First-principles data

Q: What does DFT (r2SCAN) give for spinel Er<sub>2</sub>CdS<sub>4</sub>?
A: The field gradient Vzz (Cd) is 0.00 ×10²¹ V/m², the field gradient Vzz (S) is 5.67 ×10²¹ V/m², the field gradient's asymmetry (S) is 0.00, the quadrupole coupling size (S) is 9.52 MHz and the highest NQR line (S) is 4.76 MHz.

Q: What does DFT (r2SCAN) give for CaSeO<sub>4</sub> (I4<sub>1</sub>/amd)?
A: The field gradient Vzz (O) is 17.4 ×10²¹ V/m², the field gradient's asymmetry (O) is 0.02, the quadrupole coupling size (O) is 10.8 MHz and the highest NQR line (O) is 3.23 MHz.

Task: estimate the DFT (r2SCAN) result for ScHf<sub>2</sub>Rh intermetallic (Immm).
Answer: field gradient Vzz (Sc) 2.47 ×10²¹ V/m², field gradient's asymmetry (Sc) 0.19, quadrupole coupling size (Sc) 13.1 MHz, highest NQR line (Sc) 2.81 MHz, field gradient Vzz (Hf) 17.8 ×10²¹ V/m² and field gradient's asymmetry (Hf) 0.71

Q: What does DFT (r2SCAN) give for Ta<sub>2</sub>RhAl<sub>3</sub> intermetallic (P6<sub>3</sub>/mmc)?
A: The field gradient Vzz (Ta) is -5.31 ×10²¹ V/m², the field gradient's asymmetry (Ta) is 0.00, the quadrupole coupling size (Ta) is 407 MHz, the highest NQR line (Ta) is 87.3 MHz, the field gradient Vzz (Rh) is 2.91 ×10²¹ V/m² and the field gradient's asymmetry (Rh) is 0.00.

Task: estimate the DFT (r2SCAN) result for ScRuCuIn (Pmmm).
Answer: field gradient Vzz (Sc) 2.48 ×10²¹ V/m², field gradient's asymmetry (Sc) 0.64, quadrupole coupling size (Sc) 13.2 MHz, highest NQR line (Sc) 2.71 MHz, field gradient Vzz (Ru) 10.4 ×10²¹ V/m² and field gradient's asymmetry (Ru) 0.46

Task: estimate the r²SCAN+rVV10 result for CaLaBiTe (R3m).
Answer: field gradient Vzz (Ca) 0.134 ×10²¹ V/m², field gradient's asymmetry (Ca) 0.00, quadrupole coupling size (Ca) 0.132 MHz, highest NQR line (Ca) 0.028 MHz, field gradient Vzz (La) 0.96 ×10²¹ V/m² and field gradient's asymmetry (La) 0.00

Task: estimate the DFT (r2SCAN) result for HfPt<sub>2</sub>Al<sub>3</sub> intermetallic (Pmc2<sub>1</sub>).
Answer: field gradient Vzz (Hf) 17.8 ×10²¹ V/m², quadrupole coupling size (Hf) 1448 MHz and highest NQR line (Hf) 309 MHz

Task: estimate the DFT (r2SCAN) result for MoCr<sub>2</sub>Pt<sub>8</sub> intermetallic (C2/m).
Answer: field gradient Vzz (Mo) 1.06 ×10²¹ V/m², quadrupole coupling size (Mo) 0.565 MHz, highest NQR line (Mo) 0.164 MHz and field gradient Vzz (Cr) -1.30 ×10²¹ V/m²

Q: What does DFT (r2SCAN) give for GeSiON<sub>2</sub> (P2<sub>1</sub>)?
A: The field gradient Vzz (Ge) is 2.97 ×10²¹ V/m², the field gradient's asymmetry (Ge) is 0.47, the quadrupole coupling size (Ge) is 14.1 MHz, the highest NQR line (Ge) is 2.31 MHz, the field gradient Vzz (Si) is -0.69 ×10²¹ V/m² and the field gradient's asymmetry (Si) is 0.17.

Task: estimate the r²SCAN+rVV10 result for lithium lead indium bromide (LiPb<sub>2</sub>InBr<sub>6</sub>) (R3).
Answer: field gradient Vzz (Li) 0.00 ×10²¹ V/m², field gradient Vzz (In) 1.43 ×10²¹ V/m², field gradient's asymmetry (In) 0.00, quadrupole coupling size (In) 26.7 MHz and highest NQR line (In) 4.45 MHz

Task: estimate the DFT (r2SCAN) result for HfNbMo<sub>4</sub> intermetallic (Cmmm).
Answer: field gradient Vzz (Hf) -3.10 ×10²¹ V/m², field gradient's asymmetry (Hf) 0.86, quadrupole coupling size (Hf) 253 MHz, highest NQR line (Hf) 49.9 MHz, field gradient Vzz (Nb) 0.59 ×10²¹ V/m² and field gradient's asymmetry (Nb) 0.48

Q: What does DFT (r2SCAN) give for barium palladium arsenide (BaPd<sub>2</sub>As<sub>2</sub>) (I4/mmm)?
A: The field gradient Vzz (Ba) is -0.66 ×10²¹ V/m², the field gradient's asymmetry (Ba) is 0.00, the quadrupole coupling size (Ba) is 3.78 MHz and the highest NQR line (Ba) is 1.89 MHz.

Q: What does DFT (r2SCAN) give for ScCu2Zn2 (P21/m)?
A: The field gradient Vzz (Sc) is 5.51 ×10²¹ V/m², the field gradient's asymmetry (Sc) is 0.10, the quadrupole coupling size (Sc) is 29.3 MHz and the highest NQR line (Sc) is 6.28 MHz.

Task: estimate the DFT (r2SCAN) result for Ti3PtAl2C (Fd-3m).
Answer: field gradient Vzz (Ti) -5.09 ×10²¹ V/m², field gradient's asymmetry (Ti) 0.38, quadrupole coupling size (Ti) 30.4 MHz, highest NQR line (Ti) 6.41 MHz, field gradient Vzz (Al) 0.22 ×10²¹ V/m² and field gradient's asymmetry (Al) 0.00

Task: estimate the r²SCAN+rVV10 result for C<sub>8</sub>H<sub>20</sub>Br<sub>4</sub>N<sub>2</sub>Pb (P2<sub>1</sub>/c).
Answer: field gradient Vzz (N) 1.47 ×10²¹ V/m², field gradient's asymmetry (N) 0.38, quadrupole coupling size (N) 0.724 MHz, highest NQR line (N) 0.612 MHz, field gradient Vzz (Pb) -8.15 ×10²¹ V/m² and field gradient's asymmetry (Pb) 0.27

Task: estimate the DFT (r2SCAN) result for Cs3RuF7 (#127).
Answer: field gradient Vzz (Ru) 25.6 ×10²¹ V/m², field gradient's asymmetry (Ru) 0.05, quadrupole coupling size (Ru) 285 MHz and highest NQR line (Ru) 85.5 MHz